First-principles data

Calculations on (NH<sub>4</sub>)<sub>2</sub>NaInF<sub>6</sub> (Fm-3m) with DFT-r2SCAN yield a shear modulus of 23.9 GPa, an elastic modulus (E) of 61.9 GPa, a negative ratio of transverse to axial strain of 0.30, a ρ of 3.04 g/cc, a bulk modulus B of 50.7 GPa and an elastic anisotropy index Aᵁ of 1.1.
With DFT-r2SCAN, we obtain for Hf<sub>3</sub>Pd<sub>4</sub> (R-3) a shear modulus of 34.1 GPa, an elastic modulus (E) of 96.0 GPa, a negative ratio of transverse to axial strain of 0.41, a ρ of 12.9 g/cc, a bulk modulus B of 170 GPa and an elastic anisotropy index Aᵁ of 0.84.
Calculations on antiperovskite Mg<sub>3</sub>AsN with DFT-r2SCAN yield a shear modulus of 80.4 GPa, an elastic modulus (E) of 188 GPa, a negative ratio of transverse to axial strain of 0.17, a ρ of 3.62 g/cc, a bulk modulus B of 95.3 GPa and an elastic anisotropy index Aᵁ of 0.04.
Calculations on Cu5ZnGe6O18 (P2/m) with DFT-r2SCAN yield a shear modulus of 29 GPa and an elastic modulus (E) of 72 GPa.
With r2SCAN+U, we obtain for BaFe2(SeO3)4 (P2/c) a shear modulus of 25.6 GPa, an elastic modulus (E) of 66.1 GPa, a negative ratio of transverse to axial strain of 0.29, a ρ of 4.45 g/cc, a bulk modulus B of 52.5 GPa and an elastic anisotropy index Aᵁ of 0.50.
Calculations on La<sub>2</sub>Pd<sub>6</sub>B (R-3m) with DFT-r2SCAN yield a shear modulus of 29.8 GPa, an elastic modulus (E) of 82.8 GPa, a negative ratio of transverse to axial strain of 0.39, a ρ of 9.79 g/cc, a bulk modulus B of 124 GPa and an elastic anisotropy index Aᵁ of 0.68.
Calculations on RbTaSiS<sub>5</sub> (P-1) with r2SCAN+rVV10 yield a shear modulus of 16.2 GPa, an elastic modulus (E) of 40.1 GPa, a negative ratio of transverse to axial strain of 0.24, a ρ of 3.91 g/cc, a bulk modulus B of 21.3 GPa and an elastic anisotropy index Aᵁ of 2.8.
Calculations on Y<sub>8</sub>P<sub>4</sub>Se<sub>3</sub> (C2/m) with DFT-r2SCAN yield a shear modulus of 52.0 GPa, an elastic modulus (E) of 128 GPa, a negative ratio of transverse to axial strain of 0.23, a ρ of 4.85 g/cc, a bulk modulus B of 80.2 GPa and an elastic anisotropy index Aᵁ of 0.58.
With DFT-r2SCAN, we obtain for Fe<sub>2</sub>N (P-1) a shear modulus of 78 GPa and an elastic modulus (E) of 203 GPa.
With DFT-r2SCAN, we obtain for Ti<sub>5</sub>C<sub>4</sub>N (R-3m) a shear modulus of 206 GPa, an elastic modulus (E) of 492 GPa, a negative ratio of transverse to axial strain of 0.20, a ρ of 5.00 g/cc, a bulk modulus B of 269 GPa and an elastic anisotropy index Aᵁ of 0.00.
Calculations on RuIrZn (I4mm) with DFT-r2SCAN yield a shear modulus of 119 GPa, an elastic modulus (E) of 305 GPa, a negative ratio of transverse to axial strain of 0.28, a ρ of 14.3 g/cc, a bulk modulus B of 229 GPa and an elastic anisotropy index Aᵁ of 0.44.
Calculations on NiRh<sub>2</sub>InB (P4/mmm) with DFT-r2SCAN yield a shear modulus of 89.1 GPa, an elastic modulus (E) of 233 GPa, a negative ratio of transverse to axial strain of 0.31, a ρ of 9.87 g/cc, a bulk modulus B of 204 GPa and an elastic anisotropy index Aᵁ of 0.47.